Formula & Space group & Case & Theory & Remark & Result \\
\hline
InGa$_{2}$BSb$_{4}$ & Pm & (001) plane strained biaxially by +3%, remaining dimensions unchanged & MACE-MPA-0 (machine-learned potential) & without LO-TO splitting & maximum zone-center phonon frequency (no LO-TO splitting) 396 1/cm \\
VPdNi & P-6m2 & - & HISS & - & theoretical band gap E$_{g}$ 0.0 eV \\
Zr$_{3}$C$_{2}$N & P-3m1 & - & DFT (r2SCAN) & - & E$_{form}$ -1.4 eV per atom \\
KHg(CN)$_{2}$Cl·H$_{2}$O & Pnma & - & r2SCAN+rVV10 & - & specific heat at constant volume at 298 K 0.536 J/g·K \\
GaAs(111)B (F-43m) with an Ir(111) (Fm-3m) overlayer, coincidence cell 2 & - & - & r2SCAN+rVV10 & - & minimum interfacial distance 2.39 Å; interface dipole 0.494 eV \\
Ru$_{2}$ZrN & Cmmm & - & DFT (PBEsol) & - & lowest zone-centre optic mode frequency (negative when imaginary) 145.9 1/cm \\
C$_{9}$H$_{11}$N$_{3}$O$_{2}$ & P-1 & - & r2SCAN+rVV10 & - & effective mass of electrons 15.00 m0 \\
FeAl5 & P-62m & - & hybrid DFT (HSE06) & - & maximum atom-resolved spin moment 2.501 μB \\
CoAgSn4 & C2/c & - & DFT (r2SCAN) & - & Co 3d orbital occupancy per atom 8.0; occupied Co 3d band centre relative to E$_{F}$ -1.82 eV; Ag 4d orbital occupancy per atom 9.8; occupied Ag 4d band centre relative to E$_{F}$ -5.17 eV; Sn 5s orbital occupancy per atom 1.6; occupied Sn 5s band centre relative to E$_{F}$ -6.99 eV \\
KCaLaCl$_{6}$ & P-31c & - & r2SCAN+rVV10 & - & VBM-referenced center of mass of the occupied Cl 3p partial DOS -0.86 eV \\
Sm$_{3}$GaO$_{6}$ & Cmc2$_{1}$ & - & DFT (r2SCAN) & - & elastic stiffness C11 242 GPa; elastic stiffness C12 84.2 GPa; elastic stiffness C13 95.3 GPa; elastic stiffness C22 233 GPa; elastic stiffness C23 94.9 GPa; elastic stiffness C33 283 GPa \\
Sc$_{11}$Fe$_{3}$Ir & Fm-3m & - & DFT (PBE) & - & E$_{form}$ -0.2 eV per atom \\
A15 V$_{3}$Al & - & Al-site Cr, 1-in-8 replacement & DFT (PBEsol) & - & density of states within about 0.4 eV of the Fermi energy 1.346 states/eV per atom; total spin moment m$_{s}$ of the cell 0.000 μB; maximum atom-resolved spin moment 0.000 μB \\
Mn$_{2}$Ru$_{3}$Ga & Cmmm & - & DFT (r2SCAN) & - & ρλ along the worst axis 19.9 ×10⁻¹⁶ Ω m² \\
CaRh$_{2}$In & P4/mmm & - & DFT (r2SCAN) & - & partial DOS of Ca 3d states at E$_{F}$ per eV and Ca atom 0.096; partial DOS of Rh 4d states at E$_{F}$ per eV and Rh atom 0.52; partial DOS of In 5s states at E$_{F}$ per eV and In atom 0.020; partial DOS of In 5p states at E$_{F}$ per eV and In atom 0.23 \\
SrGaSnH & P3m1 & - & DFT (r2SCAN) & - & average Bader volume per Sr atom 20.3 Å3; average Bader volume per Ga atom 21.1 Å3; average Bader volume per Sn atom 37.3 Å3; average Bader volume per H atom 9.7 Å3 \\
LaOs$_{2}$Ge$_{2}$ & I4/mmm & - & DFT (r2SCAN) & - & average vacancy-set energy 2.12 eV \\
C$_{13}$H$_{11}$N & P2$_{1}$ & - & r2SCAN+rVV10 & - & average volume per atom 9 Å^3/atom \\
NaCdP & Pnma & - & hybrid DFT (HSE06) & - & theoretical band gap E$_{g}$ 0.9 eV \\
Hg$_{3}$SbI$_{3}$ & Pm & - & DFT (r2SCAN) & - & average nearest-neighbor distance at the 4-coordinate Sb site 2.713 Å \\
NbB$_{2}$(11-20) (P6/mmm) deposited on Si$_{2}$N$_{2}$O(110) (Cmc2$_{1}$) & - & - & r2SCAN+rVV10 with HSE06 band edges & this method failed a lab check: a barrier's change between two metals on one substrate & φ$_{Bn}$ 3.36 eV; φ$_{Bp}$ 3.29 eV \\
Na6AlAs3 & P63/m & - & DFT (r2SCAN) & - & theoretical band gap E$_{g}$ 1.0 eV \\
CuGeO$_{3}$(02-21) surface & R-3 & terminated by Cu over O (out of CuO$_{2}$), O (out of GeO$_{2}$), O (out of GeO), Ge (out of GeO), GeO (out of GeO$_{2}$), O, CuO (out of CuO$_{2}$), Cu, O, O and GeO & DFT (r2SCAN) & - & local magnetic moment of the topmost Cu atoms 0.52 μB \\
Ba$_{2}$CuSi & Amm2 & - & DFT (r2SCAN) & - & mean Bader effective charge Q$_{B}$ of Ba 1.01 e; mean Bader effective charge Q$_{B}$ of Cu -0.84 e; mean Bader effective charge Q$_{B}$ of Si -1.19 e \\
amorphous WO3 & - & P on W's site & hybrid DFT (HSE06) & this method missed its lab check; a learned potential made the glass & trap level σ over sites (vertical transition 0 → -1, energies from E$_{v}$) 0.39 eV \\
GaAs$_{0.5625}$Sb$_{0.4375}$/ZnS$_{0.4375}$Te$_{0.5625}$ heterojunction (substrate: GaAs$_{0.5625}$Sb$_{0.4375}$(110)) & - & - & HSE06 with spin–orbit coupling & - & valence band lineup (GaAs$_{0.5625}$Sb$_{0.4375}$ measured from ZnS$_{0.4375}$Te$_{0.5625}$) 0.798 eV; theoretical E$_{g}$(GaAs$_{0.5625}$Sb$_{0.4375}$) 0.747 eV; theoretical E$_{g}$(ZnS$_{0.4375}$Te$_{0.5625}$) 1.867 eV \\
CaRh3B2 & P6/mmm & - & DFT (r2SCAN) & - & ω$_{p}$ (E ∥ a) 3.4 eV; Drude plasma energy ħω_p in the c direction 4.5 eV \\
Rb$_{2}$AcReN$_{4}$ & Pmn2$_{1}$ & - & DFT (r2SCAN) & - & average Bader volume per Rb atom 26.8 Å3; average Bader volume per Ac atom 26.6 Å3; average Bader volume per Re atom 13.7 Å3; average Bader volume per N atom 20.0 Å3 \\
Ba$_{2}$OAtF & C2/m & - & r2SCAN+rVV10 & - & splitting of the top two valence bands 0.03 eV \\
Na4WO5 & P-1 & - & DFT (r2SCAN) & - & V$_{zz}$(W) -24.5 ×10²¹ V/m²; η of the EFG at W 0.21 \\
MoCu6Zn & P4/mmm & - & DFT (PBEsol) & - & bulk elastic modulus 170 GPa \\
BaAg$_{10}$Zn$_{2}$ & Fmmm & - & DFT (r2SCAN) & - & density of states at the Fermi energy 0.31 per eV per atom \\